Calculated properties

Calculations on Fe2SiO4 (space group Pnma) with Boltzmann equation in r2SCAN+U yield a relative contribution of phonon coherences to the lattice thermal conductivity at room temperature (BTE, r2SCAN+U) of 14.05 % and a mean relative phonon linewidth at room temperature (BTE, r2SCAN+U) of 3.18 %.

With Boltzmann equation in r2SCAN+U, we obtain for the copper chromium oxide CuCr₂O₄ (space group No. 141) a relative contribution of phonon coherences to the lattice thermal conductivity at room temperature (BTE, r2SCAN+U) of 7.75 % and a mean relative phonon linewidth at room temperature (BTE, r2SCAN+U) of 2.56 %.

Calculations on BaGa₂O(PO₄)₂ (space group No. 5) with Boltzmann equation in r2SCAN+U yield a relative contribution of phonon coherences to the lattice thermal conductivity at room temperature (BTE, r2SCAN+U) of 15.17 %, a lattice thermal conductivity anisotropy κ_max/κ_min at room temperature (r2SCAN+U, BTE) of 3.59, a minimum over directions of the lattice thermal conductivity κl at room temperature from Boltzmann transport using r2SCAN with a Hubbard U correction of 0.94 W/(m·K), a mean relative phonon linewidth at room temperature (BTE, r2SCAN+U) of 3.29 % and an average κ_lat (r2SCAN+U, 300 K) of 2.15 W/(m·K).